First-principles data

formula	space group	theory	remark	result
GdMnSi	P4/nmm	r2SCAN+rVV10	the magnetic order is undecided	total spin moment per formula unit 7.85 μB
K3NaZr2Te6	#12	r2SCAN+rVV10	-	magnetic moment 0.00 μB per formula unit
KCuMnCl6	#149	SCAN+rVV10	another spin order may be lower	magnetic moment 5.19 μB per formula unit
AlSi2P	#122	r²SCAN	-	magnetic moment per formula unit 0.00 μB
SrCuSF	P4/nmm	r²SCAN	-	total spin moment 0.00 μB per formula unit
ThCr2Si2-type NpFe2Ge2	-	PBEsol+SOC	doubtful	magnetic moment per formula unit 0.03 μB
Cs2AgYbBr6	#225	r2SCAN+rVV10	-	net magnetic moment 0.00 μB per formula unit
MgSn2Sb2	#36	r2SCAN+rVV10	-	magnetic moment 0.00 μB per formula unit
willemite-type Zn2GeO4	-	r2SCANh	-	net magnetic moment 0.00 μB per formula unit
HgInTeCl3	#11	optB86b-vdW	-	magnetic moment 0.00 μB per formula unit
LaGd7Be4O16	#1	r²SCAN	the magnetic order is undecided	net magnetisation 7.0 μB per formula unit
Co2Al3	#164	r²SCAN	the magnetic order is undecided	total magnetic moment 1.03 μB per formula unit
Cu4Te2BrCl	#121	r²SCAN	-	net moment per formula unit 0.00 μB
Cs4Sb2O5	#38	r²SCAN	-	total spin moment per formula unit 0.00 μB
Mo2V2S3Te5	P3m1	LDA	another spin order may be lower	total magnetic moment 1.36 μB per formula unit
PtNi	#166	WC	-	net moment per formula unit 0.96 μB
BaPb2	#62	r²SCAN	-	total magnetic moment 0.00 μB per formula unit
MgZn3O4	#8	r2SCAN+rVV10	-	magnetic moment 0.00 μB per formula unit
Ti6AlGeH2	Fm-3m	r²SCAN	the magnetic order is undecided	total spin moment 0.00 μB/formula unit
La7Ag8GaO16	Cm	B3LYP	-	total spin moment 0.00 μB per formula unit
Nb2Fe3Co	#166	r²SCAN	-	total spin moment 9.35 μB per formula unit
CoIn2	#70	PBEsol	-	net moment 0.00 μB/formula unit
Hg3Nb2Se4	#44	r²SCAN	-	net moment 0.08 μB/formula unit
Li32Ta31SbO64	#187	r²SCAN	-	magnetic moment 0.00 μB/formula unit
Ba7Ca2Mn5O20	#5	r2SCAN+U	-	total magnetic moment per formula unit 0.00 Bohr magnetons
BaAl2Si4	#139	r²SCAN	-	total spin moment 0.00 μB per formula unit
InHf6N4	#166	PBEsol	-	total magnetic moment 0.00 μB/formula unit
CsTaTe3	#36	r²SCAN	-	net magnetisation 0.00 μB per formula unit
Hf3VO8	#65	PBEsol	another spin order may be lower	net magnetic moment 1.00 μB/formula unit
YMo2	Fd-3m	PBE	-	net magnetic moment 0.00 μB/formula unit
LiEuAlF6	F-43m	r2SCAN+rVV10	-	net moment 7.00 μB/formula unit
Ba2GdMoO6	#87	r²SCAN	-	net magnetisation 8.0 μB per formula unit